We ran r2SCAN with spin–orbit coupling on CrMn2Fe (P4/mmm, tetragonal) and found that its orbital moment μL of Fe for spins parallel to the a axis is -0.009 μ_B.
We ran r2SCAN with spin–orbit coupling on Fe6Pd12Pt (R-3, rhombohedral) and found that its orbital magnetic moment of platinum with spins along c is 0.137 μ_B and its orbital moment μL of Pt for spins parallel to the a axis is 0.099 μ_B.
We ran r2SCAN with spin–orbit coupling on Nb2VFe3 (R-3m, rhombohedral) and found that its orbital magnetic moment of niobium with spins along c is -0.002 μ_B, its orbital moment μL of Nb for spins parallel to the a axis is -0.007 μ_B and its orbital moment μL of Fe for spins parallel to the a axis is 0.037 μ_B.
When TaCoNi4 (P6/mmm, hexagonal) is calculated with r2SCAN with spin–orbit coupling, the orbital magnetic moment of tantalum with spins along c is -0.008 μ_B, the orbital magnetic moment of nickel with spins along c is 0.004 μ_B, the orbital moment μL of Co for spins parallel to the a axis is 0.054 μ_B and the orbital moment μL of Ni for spins parallel to the a axis is 0.002 μ_B.
When Sc2Fe3Cu (P6_3/mmc, hexagonal) is calculated with r2SCAN with spin–orbit coupling, the orbital magnetic moment of scandium with spins along c is -0.001 μ_B, the orbital magnetic moment of copper with spins along c is 0.012 μ_B, the orbital moment μL of Sc for spins parallel to the a axis is -0.004 μ_B and the orbital moment μL of Cu for spins parallel to the a axis is 0.015 μ_B.
We ran r2SCAN with spin–orbit coupling on Co4Zn5 (I4/mmm, tetragonal) and found that its orbital magnetic moment of cobalt with spins along c is 0.065 μ_B and its orbital moment μL of Co for spins parallel to the a axis is 0.071 μ_B.
When Ti3Au4In (P4/mmm, tetragonal) is calculated with r2SCAN with spin–orbit coupling, the orbital magnetic moment of gold with spins along c is 0.004 μ_B and the orbital moment μL of Au for spins parallel to the a axis is -0.002 μ_B.
When VCuSn4 (P4/mcc) is calculated with r2SCAN with spin–orbit coupling, the orbital magnetic moment of vanadium with spins along c is -0.046 μ_B, the orbital magnetic moment of copper with spins along c is 0.004 μ_B, the orbital moment μL of V for spins parallel to the a axis is -0.039 μ_B and the orbital moment μL of Cu for spins parallel to the a axis is 0.002 μ_B.
When vanadium diselenide (Fmm2, orthorhombic) is calculated with r2SCAN with spin–orbit coupling, the orbital moment μL of V for spins parallel to the a axis is 0.004 μ_B, the orbital moment μL of Se for spins parallel to the a axis is 0.003 μ_B, the orbital magnetic moment of vanadium with spins along c is 0.004 μ_B and the orbital magnetic moment of selenium with spins along c is 0.003 μ_B.
We ran r2SCAN with spin–orbit coupling on Ta6MnAl (Pm-3, cubic) and found that its orbital moment μL of Ta for spins parallel to the a axis is -0.034 μ_B, its orbital moment μL of Mn for spins parallel to the a axis is -0.036 μ_B and its orbital moment μL of Al for spins parallel to the a axis is 0.003 μ_B.